| compound | space group | method | remark | result |
|---|---|---|---|---|
| Nb3MoAl2B2 | P3m1 | hybrid DFT (HSE06) | - | unit-cell volume 117.4 Å³; number of formula units Z 1; volume per atom 14.67 Å³ |
| Pb5STe4 | I4/mmm | DFT-PBE | - | conventional cell volume 677.7 Å³; number of atoms in the cell 20 |
| monoclinic AsNaS₂ | #14 | B3LYP | it relaxed far from the starting structure | volume of the unit cell (Z = 4) 413.9 Å³ |
| siderite (CFeO₃) | - | r2SCANh | - | volume of the unit cell (hexagonal axes, Z = 6) 289.2 Å³; volume per atom 9.640 Å³ |
| orthorhombic C₄RhY₃ | #71 | DFT (r2SCAN) | - | unit cell volume 223.0 Å³; number of formula units Z 2 |
| Cu3UO4 | I4/mmm | DFT (r2SCAN) | - | volume of the conventional unit cell 178.8 Å³; number of formula units Z 2; volume per atom 11.18 Å³ |
| rock-salt PbSe | - | rev-vdW-DF2 | - | unit cell volume (Z = 4) 235.2 Å³ |
| trigonal Co₂RuSi₄W₂ | #156 | DFT (r2SCAN) | - | conventional cell volume (9 atoms) 129.6 Å³ |
| Zr5ZnPb3 | P63/mcm | DFT (r2SCAN) | - | unit-cell volume (18 atoms) 396.5 Å³ |
| orthorhombic GeSiTi | #43 | DFT (r2SCAN) | - | unit cell volume 357.1 Å³; number of atoms in the cell 24 |
| cubic ordered SrTe₀.₇₅Se₀.₂₅ | #221 | DFT-PBEsol | - | cell volume V (8 atoms) 276.7 Å³ |
| monoclinic BaBr₅CsZn | #15 | r2SCAN+rVV10 | - | unit cell volume (32 atoms) 1295 Å³ |
| TiN | F-43m | MEAM (force field) | - | unit-cell volume (8 atoms) 72.11 Å³ |
| tetragonal CoNi₆Pt | #123 | DFT-PBEsol | - | volume of the unit cell 88.34 Å³; number of formula units Z 1 |
| orthorhombic Ca₂GeZn | #38 | DFT (r2SCAN) | - | cell volume V 204.5 Å³; number of atoms in the cell 8 |
| full-Heusler GaMn₂V | - | r2SCAN+rVV10 | - | unit-cell volume (Z = 4) 218.4 Å³ |
| monoclinic Nb₂O₈SiSr | #12 | mBEEF | - | unit-cell volume (24 atoms) 351.4 Å³; volume per atom 14.64 Å³ |
| Rb2SrCdSb2 | P-4m2 | PET-OMAD-S (machine-learned potential) | - | volume of the unit cell 224.9 Å³; number of atoms in the cell 6; volume per atom 37.48 Å³ |
| monoclinic CO₆SiSn | #3 | DFT (LDA) | - | cell volume V (Z = 1) 112.2 Å³ |
| trigonal CaP₂Zn₂ | #164 | PET-MAD-S 1.6 (machine-learned potential) | - | unit cell volume (5 atoms) 95.22 Å³ |
| ferroelectric LiO₃Ta | #161 | PET-OMat-S+D3(BJ) (machine-learned potential) | - | conventional cell volume (hexagonal axes) 316.4 Å³; number of formula units Z 6 |
| monoclinic ordered LaAl₀.₂₅Ga₀.₇₅ | #8 | hybrid DFT (HSE06) | - | cell volume V (16 atoms) 459.8 Å³ |
| tetragonal Au₂Hf | #139 | r2SCAN+rVV10 | - | unit cell volume 108.6 Å³; number of atoms in the cell 6 |
| tetragonal CoFeSb₂Ti₂ | #115 | DFT-PBE | - | unit-cell volume 104.0 Å³; number of formula units Z 1 |